Calculated properties

Ba2TaN3 (space group C2/c) was studied in r2SCAN, where its orientation-averaged linear CTE (100 K) equals 7.7 ppm/°C, its orientation-averaged linear CTE (200 K) equals 9.8 ppm/°C, its orientation-averaged linear CTE (300 K) equals 10.5 ppm/°C, its orientation-averaged linear CTE (400 K) equals 10.9 ppm/°C, its orientation-averaged linear CTE (500 K) equals 11.1 ppm/°C and its orientation-averaged linear CTE (700 K) equals 11.4 ppm/°C.
Within r2SCAN, tetragonal double perovskite Sr2GaSbO6 is found to have an orientation-averaged linear CTE (1000 K) of 11.7 ppm/°C.
InGa7Sb8 (space group F-43m) was studied in r2SCAN+rVV10, where its orientation-averaged linear CTE (1000 K) equals 7.2 ppm/°C and its orientation-averaged linear CTE (1300 K) equals 7.3 ppm/°C.
Ga7AlSb8 (space group F-43m) was studied in r2SCAN+rVV10, where its orientation-averaged linear CTE (100 K) equals 3.2 ppm/°C, its orientation-averaged linear CTE (200 K) equals 5.6 ppm/°C, its orientation-averaged linear CTE (300 K) equals 6.3 ppm/°C, its orientation-averaged linear CTE (400 K) equals 6.5 ppm/°C, its orientation-averaged linear CTE (500 K) equals 6.7 ppm/°C and its orientation-averaged linear CTE (700 K) equals 6.8 ppm/°C.
orthorhombic CdP2 was studied in r2SCAN, where its orientation-averaged linear CTE (1000 K) equals 7.8 ppm/°C and its orientation-averaged linear CTE (1300 K) equals 7.9 ppm/°C.
Sr6Ni5O15 (space group R32) was studied in r2SCAN+U, where its orientation-averaged linear CTE (100 K) equals 6.8 ppm/°C, its orientation-averaged linear CTE (200 K) equals 10.2 ppm/°C, its orientation-averaged linear CTE (300 K) equals 11.7 ppm/°C, its orientation-averaged linear CTE (400 K) equals 12.5 ppm/°C, its orientation-averaged linear CTE (500 K) equals 12.9 ppm/°C and its orientation-averaged linear CTE (700 K) equals 13.3 ppm/°C.
Measurements on AlP (F-43m) find a linear thermal expansion coefficient of 4.5 10⁻⁶/K (zinc blende). Within r2SCAN, zinc-blende AlP (space group F-43m) is found to have an orientation-averaged linear CTE (100 K) of -0.1 ppm/°C, an orientation-averaged linear CTE (200 K) of 2.2 ppm/°C, an orientation-averaged linear CTE (300 K) of 3.5 ppm/°C, an orientation-averaged linear CTE (400 K) of 4.1 ppm/°C, an orientation-averaged linear CTE (500 K) of 4.4 ppm/°C and an orientation-averaged linear CTE (700 K) of 4.7 ppm/°C.
Ta6Ni16Si7 G phase was studied in r2SCAN, where its orientation-averaged linear CTE (100 K) equals 4.4 ppm/°C, its orientation-averaged linear CTE (200 K) equals 7.2 ppm/°C, its orientation-averaged linear CTE (300 K) equals 8.2 ppm/°C, its orientation-averaged linear CTE (400 K) equals 8.6 ppm/°C, its orientation-averaged linear CTE (500 K) equals 8.9 ppm/°C and its orientation-averaged linear CTE (700 K) equals 9.1 ppm/°C.
chalcopyrite InAlAs2 (space group I-42d) was studied in r2SCAN+rVV10, where its orientation-averaged linear CTE (100 K) equals 1.5 ppm/°C, its orientation-averaged linear CTE (200 K) equals 4.0 ppm/°C, its orientation-averaged linear CTE (300 K) equals 4.8 ppm/°C, its orientation-averaged linear CTE (400 K) equals 5.2 ppm/°C, its orientation-averaged linear CTE (500 K) equals 5.4 ppm/°C and its orientation-averaged linear CTE (700 K) equals 5.5 ppm/°C.
Rh2As (space group Fm-3m) was studied in r2SCAN, where its orientation-averaged linear CTE (1000 K) equals 9.1 ppm/°C and its orientation-averaged linear CTE (1300 K) equals 9.2 ppm/°C.
Sc3SnB (space group Pm-3m) was studied in r2SCAN, where its orientation-averaged linear CTE (1000 K) equals 10.2 ppm/°C and its orientation-averaged linear CTE (1300 K) equals 10.2 ppm/°C.
AlB2-type TaB2 (space group P6/mmm) was studied in r2SCAN, where its orientation-averaged linear CTE (1000 K) equals 9.4 ppm/°C and its orientation-averaged linear CTE (1300 K) equals 9.6 ppm/°C.
Within r2SCAN, CuMgVO4 (space group Cmcm) is found to have an orientation-averaged linear CTE (100 K) of 7.1 ppm/°C, an orientation-averaged linear CTE (200 K) of 11.1 ppm/°C, an orientation-averaged linear CTE (300 K) of 12.9 ppm/°C, an orientation-averaged linear CTE (400 K) of 13.8 ppm/°C, an orientation-averaged linear CTE (500 K) of 14.3 ppm/°C and an orientation-averaged linear CTE (700 K) of 14.8 ppm/°C.
Within r2SCAN+rVV10, MgCd3Te4 (space group P-43m) is found to have an orientation-averaged linear CTE (1000 K) of 5.2 ppm/°C and an orientation-averaged linear CTE (1300 K) of 5.2 ppm/°C.
La5Sn3 (space group P63/mcm) was studied in r2SCAN, where its orientation-averaged linear CTE (100 K) equals 8.6 ppm/°C, its orientation-averaged linear CTE (200 K) equals 9.6 ppm/°C, its orientation-averaged linear CTE (300 K) equals 9.8 ppm/°C, its orientation-averaged linear CTE (400 K) equals 9.9 ppm/°C, its orientation-averaged linear CTE (500 K) equals 9.9 ppm/°C and its orientation-averaged linear CTE (700 K) equals 9.9 ppm/°C.
Within r2SCAN, HfGe (space group Fm-3m) is found to have an orientation-averaged linear CTE (100 K) of 5.2 ppm/°C, an orientation-averaged linear CTE (200 K) of 7.2 ppm/°C, an orientation-averaged linear CTE (300 K) of 7.7 ppm/°C, an orientation-averaged linear CTE (400 K) of 7.9 ppm/°C, an orientation-averaged linear CTE (500 K) of 8.0 ppm/°C and an orientation-averaged linear CTE (700 K) of 8.1 ppm/°C.
FeAl3Si2 (space group Pbcn) was studied in r2SCAN, where its orientation-averaged linear CTE (1000 K) equals 12.0 ppm/°C and its orientation-averaged linear CTE (1300 K) equals 12.1 ppm/°C.
Within r2SCAN, Mg2GeO4 (space group Pnma) is found to have an orientation-averaged linear CTE (100 K) of 3.1 ppm/°C, an orientation-averaged linear CTE (200 K) of 7.5 ppm/°C, an orientation-averaged linear CTE (300 K) of 9.7 ppm/°C, an orientation-averaged linear CTE (400 K) of 10.8 ppm/°C, an orientation-averaged linear CTE (500 K) of 11.4 ppm/°C and an orientation-averaged linear CTE (700 K) of 12.0 ppm/°C.
Within r2SCAN, LaMgPd (space group P-62m) is found to have an orientation-averaged linear CTE (100 K) of 12.0 ppm/°C, an orientation-averaged linear CTE (200 K) of 14.4 ppm/°C, an orientation-averaged linear CTE (300 K) of 15.0 ppm/°C, an orientation-averaged linear CTE (400 K) of 15.3 ppm/°C, an orientation-averaged linear CTE (500 K) of 15.4 ppm/°C and an orientation-averaged linear CTE (700 K) of 15.6 ppm/°C.
eta-carbide-type Ti4Cu2O was studied in r2SCAN, where its orientation-averaged linear CTE (1000 K) equals 9.9 ppm/°C and its orientation-averaged linear CTE (1300 K) equals 10.0 ppm/°C.
Within r2SCAN, InGa3O6 (space group P-1) is found to have an orientation-averaged linear CTE (1000 K) of 7.0 ppm/°C and an orientation-averaged linear CTE (1300 K) of 7.1 ppm/°C.
Within r2SCAN, FeB-type HfSi is found to have an orientation-averaged linear CTE (100 K) of 4.1 ppm/°C, an orientation-averaged linear CTE (200 K) of 6.5 ppm/°C, an orientation-averaged linear CTE (300 K) of 7.4 ppm/°C, an orientation-averaged linear CTE (400 K) of 7.8 ppm/°C, an orientation-averaged linear CTE (500 K) of 8.1 ppm/°C and an orientation-averaged linear CTE (700 K) of 8.3 ppm/°C.
Within r2SCAN+rVV10, In3GaSb4 (space group P-43m) is found to have an orientation-averaged linear CTE (100 K) of 3.3 ppm/°C, an orientation-averaged linear CTE (200 K) of 5.3 ppm/°C, an orientation-averaged linear CTE (300 K) of 5.8 ppm/°C, an orientation-averaged linear CTE (400 K) of 6.0 ppm/°C, an orientation-averaged linear CTE (500 K) of 6.1 ppm/°C and an orientation-averaged linear CTE (700 K) of 6.1 ppm/°C.